DFT results

formula; symmetry; case; functional; harmonic phonon heat capacity at 298 K calculated with a machine-learned potential [J/(mol K)]; measured
Ba3La2Sb4; P-1; -; PET-MAD, harmonic, at constant volume, on a structure that the potential relaxed and DFT didn't; 221.4; -
Ba4NiO5; P4/nmm; -; a learned potential, harmonic, at constant volume, without any electrons' part, on a structure that the potential relaxed and DFT didn't; 225; -
CsHf6N12Zr3; P31m; -; a learned potential, harmonic, at constant volume, without any electrons' part, on a structure that the potential relaxed and DFT didn't; 422; -
B3Y4; Pmma; -; PET-OMat, harmonic, at constant volume, on a structure that the potential relaxed and DFT didn't; 142.8; -
Gd2Zn2O5; Pm; -; PET-OMat, harmonic, at constant volume, on a structure that the potential relaxed and DFT didn't; 188.1; -
Fe5V3Zn2; P4/nmm; -; PET-OMat, harmonic, at constant volume, on a structure that the potential relaxed and DFT didn't; 232; -
Al8GeNi; P4/mmm; -; a learned potential, harmonic, at constant volume, on a structure that the potential relaxed and DFT didn't; 229; -
CuGa2Si2; P-3m1; -; PET-MAD, harmonic, at constant volume, on a structure that the potential relaxed and DFT didn't; 111.5; -
Ba2FP; Pnma; -; PET-MAD, harmonic, at constant volume, on a structure that the potential relaxed and DFT didn't; 95.6; -
Ti4CoIr; Cmmm; -; PET-OMat, harmonic, at constant volume, on a structure that the potential relaxed and DFT didn't; 137.4; -
AlMgOP; P2; -; PET-MAD, harmonic, at constant volume, on a structure that the potential relaxed and DFT didn't; 78.0; -
AlMo3O6; R-3; -; PET-MAD, harmonic, at constant volume, on a structure that the potential relaxed and DFT didn't; 183; -
orthorhombic strontium bismuth tantalate (SrBi2Ta2O9); Cmc2_1; -; a learned potential, harmonic, at constant volume, without any electrons' part, on a structure that the potential relaxed and DFT didn't; 279; heat capacity 286.6 J/(mol K) (298.15 K)
Ba2Sc2Te5; Pnma; -; PET-MAD, harmonic, at constant volume, on a structure that the potential relaxed and DFT didn't; 218.7; -
AgAu2BiO; P1; -; PET-MAD, harmonic, at constant volume, on a structure that the potential relaxed and DFT didn't; 117.0; -
InMoN2; C2/m; -; PET-OMat, harmonic, at constant volume, on a structure that the potential relaxed and DFT didn't; 79.6; -
copper scandium oxide (CuScO2); R-3m; -; a learned potential, harmonic, at constant volume, without any electrons' part, on a structure that the potential relaxed and DFT didn't; 76.8; -
Hf3P4; P4/nmm; -; PET-MAD, harmonic, at constant volume, on a structure that the potential relaxed and DFT didn't; 156.1; -
As2S3Sc4; Immm; -; PET-MAD, harmonic, at constant volume, on a structure that the potential relaxed and DFT didn't; 206.1; -
Lu2ZnO4; Pnma; -; PET-MAD, harmonic, at constant volume, on a structure that the potential relaxed and DFT didn't; 142.8; -
ordered ZnSe0.2S0.8; I-4; -; a learned potential, harmonic, at constant volume, without any electrons' part, on a structure that the potential relaxed and DFT didn't; 45.2; -
GaPb5Y2; P4/mmm; element: Y; a learned potential, harmonic, at constant volume, without any electrons' part, on a structure that the potential relaxed and DFT didn't; 196.8; -
Sc3Se4; Cmmm; -; a learned potential, harmonic, at constant volume, without any electrons' part, on a structure that the potential relaxed and DFT didn't; 163.8; -
YTiSbO6; P312; -; a learned potential, harmonic, at constant volume, without any electrons' part, on a structure that the potential relaxed and DFT didn't; 163.8; -